{"compound": "Cu2FeAlO4", "space_group": "P-3m1", "system": "at 300 K", "method": "r2SCAN+U", "lattice contribution to the thermal conductivity along a within one grain of size 100 nm [W/mK]": 13, "intragrain lattice thermal conductivity along b for a grain size of 100 nm [W/mK]": 13, "lattice thermal conductivity κ_L of an individual 100 nm crystallite along the c axis [W/mK]": 17}